Crystal, Space group, Functional, Result
Fr2PuO2Cl4, C2/m, r2SCAN+rVV10, calculated least direct gap 1.42 eV; calculated band gap with spin-orbit coupling 1.25 eV
orthorhombic Ca-Rh-Au compound Ca3RhAu2, #62, DFT (r2SCAN), plasma frequency 2.34 eV; rms Fermi velocity 3.17 ×10⁵ m/s; resistivity times mean free path 32.5 ×10⁻¹⁶ Ω m²; lowest plasma frequency 2.20 eV; highest plasma frequency 2.55 eV; resistivity times mean free path along best axis 29.5 ×10⁻¹⁶ Ω m²
orthorhombic Ta3NiC (tantalum nickel carbide), #63, DFT (r2SCAN), calculated band gap 0.0 eV
NiPS3, C2/m, r2SCAN+rVV10, shear modulus 25.7 GPa; Young's modulus 63.7 GPa; Poisson ratio 0.24; density 3.33 g/cm³; hydrostatic bulk modulus 30.0 GPa; universal anisotropy index 6.3